DFT results

r2SCAN run on molybdenum monophosphide (MoP) (space group P-6m2, no. 187), under +4.5% shear between [0001] and [11-20] finished: density of states within about 0.2 eV of the Fermi level = 0.374 states/eV per atom, mean Fermi velocity = 6.341 10⁵ m/s, Drude plasma energy (mean over directions) = 5.479 eV, resistivity times mean free path, ρλ (mean over directions) = 11.53 10⁻¹⁶ Ω m², energy relative to the unstrained cell = 15.68 meV/atom, shear stress = 7.765 GPa
PBEsol run on In2Ga3P3Bi2 (space group R3m, no. 160) finished: density of states within about 0.2 eV of the Fermi level = 0.144 states/eV per atom, shear modulus (Hill average) = 21.89 GPa, Young's modulus (Hill average) = 57.96 GPa, elastic constant C11 = 86.32 GPa, elastic constant C12 = 38.86 GPa, elastic constant C13 = 35.40 GPa
HSE06 run on AuAg8, (110) film, about 12 Å thick ({100} on the underlying cubic axes), with Cd for the outermost Ag finished: density of states within about 0.2 eV of the Fermi level = 0.262 states/eV per atom
PBEsol+SOC run on ordered Sn0.5Ge0.5 (space group P63mc, no. 186), +1% strain applied along the [0001] axis finished: density of states within about 0.2 eV of the Fermi level = 0.051 states/eV per atom
MS-PBEl run on B2 VRu (space group Pm-3m, no. 221) finished: density of states within about 0.2 eV of the Fermi level = 1.589 states/eV per atom, mean Fermi velocity = 3.190 10⁵ m/s
PBEsol run on Ni6GeTe2 (space group I4mm) finished: density of states within about 0.2 eV of the Fermi level = 0.607 states/eV per atom, shear modulus (Hill average) = 53.59 GPa, Young's modulus (Hill average) = 142.0 GPa, elastic constant C11 = 202.9 GPa, elastic constant C12 = 82.52 GPa, elastic constant C13 = 114.9 GPa
PBEsol run on Fe3CoNi4 (space group C2/m, no. 12) (remark: doubtful) finished: density of states within about 0.2 eV of the Fermi level = 0.664 states/eV per atom, spin polarisation near the Fermi level = -44.20 %
PBEsol+SOC run on FeCu2Sn4 (space group I4/mmm, no. 139) finished: density of states within about 0.2 eV of the Fermi level = 0.480 states/eV per atom
r2SCAN run on La2Rh4NiPdB2 (space group I4/mmm, no. 139), +3% strain applied along the [001] axis finished: density of states within about 0.2 eV of the Fermi level = 0.207 states/eV per atom, energy relative to the unstrained cell = 8.604 meV/atom, uniaxial stress, positive in tension = 5.902 GPa
LDA run on YAg4Al (space group F-43m, no. 216), at the lattice parameters of YAg4In (remark: doubtful: the average over energy may be far from the value at the Fermi level itself, and can even change the other way) finished: density of states within about 0.2 eV of the Fermi level = 0.182 states/eV per atom
PBEsol run on Sc4Ag2ZnAl (space group R-3m, no. 166) finished: density of states within about 0.2 eV of the Fermi level = 0.936 states/eV per atom, shear modulus (Hill average) = 34.57 GPa, Young's modulus (Hill average) = 91.62 GPa, elastic constant C11 = 151.1 GPa, elastic constant C12 = 65.23 GPa, elastic constant C13 = 45.88 GPa
TM run on FeNiCu2 (space group P4mm, no. 99) finished: density of states within about 0.2 eV of the Fermi level = 0.636 states/eV per atom, mean Fermi velocity = 4.221 10⁵ m/s, spin polarisation near the Fermi level = -49.85 %, largest spin moment on one atom = 2.694 μB
r2SCAN+rVV10 run on Zr4GeC2S (space group P-6m2) finished: density of states within about 0.2 eV of the Fermi level = 0.357 states/eV per atom
r2SCAN run on SrYZn2Ga2 (space group P-3m1) finished: density of states within about 0.2 eV of the Fermi level = 0.361 states/eV per atom, shear modulus (Hill average) = 41.94 GPa, Young's modulus (Hill average) = 101.0 GPa, elastic constant C11 = 145.5 GPa, elastic constant C12 = 21.77 GPa, elastic constant C13 = 30.95 GPa
vdW-DF-cx run on MgCu2In (space group P4/mmm) finished: density of states within about 0.2 eV of the Fermi level = 0.278 states/eV per atom, mean Fermi velocity = 10.48 10⁵ m/s
r2SCAN run on WRh (space group Pmma, no. 51) finished: density of states within about 0.2 eV of the Fermi level = 0.722 states/eV per atom, mean Fermi velocity = 5.154 10⁵ m/s, Drude plasma energy (mean over directions) = 6.766 eV, resistivity times mean free path, ρλ (mean over directions) = 6.803 10⁻¹⁶ Ω m²
PBEsol run on Ba2O5I (space group C2), on the lattice of Sr2O5I finished: density of states within about 0.2 eV of the Fermi level = 0.443 states/eV per atom
HSEsol run on Sc4AuIn3 (space group P4/mmm, no. 123) finished: density of states within about 0.2 eV of the Fermi level = 0.512 states/eV per atom
LDA (VWN) run on Hf2Cr3Mn (space group R-3m, no. 166) finished: density of states within about 0.2 eV of the Fermi level = 0.728 states/eV per atom
rev-vdW-DF2+SOC run on TiMn2S6 (space group C2/m, no. 12) finished: density of states within about 0.2 eV of the Fermi level = 0.327 states/eV per atom, largest spin moment on one atom = 2.637 μB, largest orbital moment on one atom, in size = 0.004 μB
optB86b-vdW run on IrNi2MgB (space group P4/mmm), on the lattice of IrNi2InB finished: density of states within about 0.2 eV of the Fermi level = 0.250 states/eV per atom, largest spin moment on one atom = 0.000 μB
rMS-RPBEl run on Ru2Pt7 (space group P-31m, no. 162) finished: density of states within about 0.2 eV of the Fermi level = 1.410 states/eV per atom
BLYP run on Sc2ZrO (space group Cmmm, no. 65) finished: density of states within about 0.2 eV of the Fermi level = 0.982 states/eV per atom, mean Fermi velocity = 2.804 10⁵ m/s
WC run on Sr2SnPbSi (space group Pm, no. 6), (010)-plane biaxial strain: -2.4% finished: density of states within about 0.2 eV of the Fermi level = 0.359 states/eV per atom
rSCAN run on Zr2CO (space group Pmma, no. 51), at the lattice parameters of Zr2CN finished: density of states within about 0.2 eV of the Fermi level = 0.246 states/eV per atom
r2SCAN+rVV10 run on Zr2Sn (space group I4/mmm, no. 139) finished: density of states within about 0.2 eV of the Fermi level = 0.531 states/eV per atom, mean Fermi velocity = 2.980 10⁵ m/s
LDA run on Li3AsSe4 (space group P-43m, no. 215) finished: density of states within about 0.2 eV of the Fermi level = 0.374 states/eV per atom
AM05 run on BaWSe3 (space group Pm-3m) finished: density of states within about 0.2 eV of the Fermi level = 0.530 states/eV per atom
HSE06 run on Ca5Ag (space group P4/mmm, no. 123), (110)-oriented surface, 8.0 Å thick film finished: density of states within about 0.2 eV of the Fermi level = 0.856 states/eV per atom
HSE06 run on In5N4Sb (space group R3m) finished: density of states within about 0.2 eV of the Fermi level = 0.102 states/eV per atom
TM run on IrRh6Cd (space group P4/mmm, no. 123), at the lattice parameters of IrRh6Zn (remark: doubtful: the average over energy may be far from the value at the Fermi level itself, and can even change the other way) finished: density of states within about 0.2 eV of the Fermi level = 0.979 states/eV per atom
HSE06 run on LaGd5IrSe2 (space group Amm2, no. 38) finished: density of states within about 0.2 eV of the Fermi level = 0.686 states/eV per atom, spin polarisation near the Fermi level = -11.85 %, largest spin moment on one atom = 7.364 μB